DFT (PBEsol) gives InNiBi [F-43m] an elastic constant C44 of 22.00 GPa, a Poisson's ratio (Hill average) of 0.346, a longitudinal speed of sound in a polycrystal of 3.518 km/s, a transverse speed of sound in a polycrystal of 1.706 km/s and an elastic Debye temperature of 206.0 K.